CMgTi<sub>3</sub> in #221 by PBEsol+DMFT => Sommerfeld constant 8.580 mJ/(mol K²)
Hf<sub>2</sub>MoPd in #123 by PBEsol+DMFT => Sommerfeld constant 6.772 mJ/(mol K²)